DFT results

Ir$_{3}$Te$_{2}$Se$_{6}$ in R$\bar{3}$, No. 148
functional: r2SCAN
formation energy relative to the convex hull: 42 meV per atom
cohesive energy E$_{c}$: 4.04 eV atom⁻¹
total density of states (TDOS) at E$_{F}$: 0.38 per eV per atom
bare linear specific-heat coefficient γ$_{b}$: 9.8 mJ/(mol K²)
crystallographic density D$_{x}$: 9.11 g/cm3
formation enthalpy with spin-orbit coupling: -0.293 eV atom⁻¹

Co2Rh2Ir3 in C2/m
functional: r2SCAN
formation energy relative to the convex hull: 49 meV per atom
cohesive energy E$_{c}$: 5.93 eV atom⁻¹
total density of states (TDOS) at E$_{F}$: 1.00 per eV per atom
bare linear specific-heat coefficient γ$_{b}$: 16.52 mJ/(mol K²)
crystallographic density D$_{x}$: 16.16 g/cm3
formation enthalpy with spin-orbit coupling: 0.016 eV atom⁻¹

Zr$_{4}$PTe$_{5}$ in C2/m, No. 12
functional: r2SCAN+rVV10
formation energy relative to the convex hull: 15 meV per atom
cohesive energy E$_{c}$: 5.18 eV atom⁻¹
total density of states (TDOS) at E$_{F}$: 0.31 per eV per atom
bare linear specific-heat coefficient γ$_{b}$: 7.4 mJ/(mol K²)
crystallographic density D$_{x}$: 6.46 g/cm3
formation enthalpy with spin-orbit coupling: -1.176 eV atom⁻¹

Bi$_{2}$PtSr in Cmmm, No. 65
functional: r2SCAN+rVV10
formation energy relative to the convex hull: 41 meV per atom
cohesive energy E$_{c}$: 3.94 eV atom⁻¹
total density of states (TDOS) at E$_{F}$: 0.17 per eV per atom
bare linear specific-heat coefficient γ$_{b}$: 1.64 mJ/(mol K²)
crystallographic density D$_{x}$: 9.95 g/cm3
formation enthalpy with spin-orbit coupling: -0.590 eV atom⁻¹

ZrHfO in P2$_{1}$/c, No. 14
functional: r2SCAN
formation energy relative to the convex hull: 37 meV per atom
cohesive energy E$_{c}$: 6.89 eV atom⁻¹
total density of states (TDOS) at E$_{F}$: 0.30 per eV per atom
bare linear specific-heat coefficient γ$_{b}$: 2.13 mJ/(mol K²)
crystallographic density D$_{x}$: 10.16 g/cm3
formation enthalpy with spin-orbit coupling: -1.921 eV atom⁻¹

Ir$_{3}$YSi$_{7}$ in R$\bar{3}$c, No. 167
functional: r2SCAN
formation energy relative to the convex hull: 0.0 meV per atom
cohesive energy E$_{c}$: 6.04 eV atom⁻¹
total density of states (TDOS) at E$_{F}$: 0.012 per eV per atom
bare linear specific-heat coefficient γ$_{b}$: 0.3 mJ/(mol K²)
crystallographic density D$_{x}$: 8.57 g/cm3
formation enthalpy with spin-orbit coupling: -0.744 eV atom⁻¹

SnMgLa in Pnma, No. 62
functional: r2SCAN
formation energy relative to the convex hull: 7 meV per atom
cohesive energy E$_{c}$: 3.67 eV atom⁻¹
total density of states (TDOS) at E$_{F}$: 0.44 per eV per atom
bare linear specific-heat coefficient γ$_{b}$: 3.12 mJ/(mol K²)
crystallographic density D$_{x}$: 5.50 g/cm3
formation enthalpy with spin-orbit coupling: -0.702 eV atom⁻¹

La3Pt4Ga4 in Immm
functional: r2SCAN
formation energy relative to the convex hull: 0.0 meV per atom
cohesive energy E$_{c}$: 5.29 eV atom⁻¹
total density of states (TDOS) at E$_{F}$: 0.47 per eV per atom
bare linear specific-heat coefficient γ$_{b}$: 12.1 mJ/(mol K²)
crystallographic density D$_{x}$: 10.89 g/cm3
formation enthalpy with spin-orbit coupling: -1.100 eV atom⁻¹

Al$_{10}$Os$_{2}$Lu in Cmcm, No. 63
functional: r2SCAN
formation energy relative to the convex hull: 0.0 meV per atom
cohesive energy E$_{c}$: 4.83 eV atom⁻¹
total density of states (TDOS) at E$_{F}$: 0.26 per eV per atom
bare linear specific-heat coefficient γ$_{b}$: 8.1 mJ/(mol K²)
crystallographic density D$_{x}$: 6.59 g/cm3
formation enthalpy with spin-orbit coupling: -0.477 eV atom⁻¹

LiEu2H4 in I4/mmm
functional: r2SCAN
formation energy relative to the convex hull: 24 meV per atom
cohesive energy E$_{c}$: 2.74 eV atom⁻¹
total density of states (TDOS) at E$_{F}$: 0.50 per eV per atom
bare linear specific-heat coefficient γ$_{b}$: 8.26 mJ/(mol K²)
crystallographic density D$_{x}$: 5.95 g/cm3

CaMg2Ag in Cmcm
functional: r2SCAN
formation energy relative to the convex hull: 0.0 meV per atom
cohesive energy E$_{c}$: 2.31 eV atom⁻¹
total density of states (TDOS) at E$_{F}$: 0.50 per eV per atom
bare linear specific-heat coefficient γ$_{b}$: 4.72 mJ/(mol K²)
crystallographic density D$_{x}$: 3.31 g/cm3

YRhAl3 in Pnma
functional: r2SCAN
formation energy relative to the convex hull: 70 meV per atom
cohesive energy E$_{c}$: 4.86 eV atom⁻¹
total density of states (TDOS) at E$_{F}$: 0.43 per eV per atom
bare linear specific-heat coefficient γ$_{b}$: 5.05 mJ/(mol K²)
crystallographic density D$_{x}$: 4.87 g/cm3